Computed values

At the r2SCAN+rVV10 level, tetragonal In (101) on a hexagonal Zr5Si3 (10-10) substrate, coincidence cell 2 shows a work of separation per unit area of 2.72 J m-2, a closest atomic contact across the interface of 2.66 Å and a contact potential difference Φ(film) − Φ(substrate) of 0.403 eV.